First-principles data

| crystal | space group | system | functional | result |
|---|---|---|---|---|
| Sr2Sc2O5 | P4/mmm | on the lattice of Ba2Sc2O5 | r2SCAN | lowest zone-center optical phonon frequency (negative if imaginary) -83.93 cm^-1; direction-averaged optical dielectric constant 3.874; mean long-wavelength refractive index 1.968; n$_e$ − n$_o$ -0.051 |
| Ge$_3$N$_4$ | P31c, #159 | free carriers (electrons) | r2SCAN with spin–orbit coupling | peak τ-scaled power factor σS²/τ at room temperature 2.1 ×10¹⁰ W/(m K² s); peak τ-scaled power factor σS²/τ at 600 K 5.7 ×10¹⁰ W/(m K² s); peak τ-scaled power factor σS²/τ at 900 K 10 ×10¹⁰ W/(m K² s) |